DFT results

Experiment gives HgIn2S4 (Fd-3m) a density of 5.79 g/cm³ (spinel). r²SCAN gives spinel mercury thioindate an E$_{hull}$ of 0.0 meV atom⁻¹, a cohesive energy per atom of 3.08 eV/atom, a crystallographic density D$_{x}$ of 5.66 g/cc and a formation energy per atom including spin-orbit coupling of -0.646 eV/atom.